First-principles data

| compound | space group | functional | remark | result |
|---|---|---|---|---|
| tetragonal SnCu2CaSe4 | I-4 | r2SCAN | - | magnetic moment 0.00 μB/formula unit |
| tetragonal ZnMgSi2P4 | I-4 | HSE06 | - | net moment 0.00 μB/formula unit |
| tetragonal Ru3AgCo3 | I4mm | PBEsol | doubtful; another spin order may be lower | net magnetic moment per f.u. 4.02 μ_B |
| tetragonal ThPt2O4 | I4_1/a | r2SCAN | - | net moment per formula unit 0.00 μB |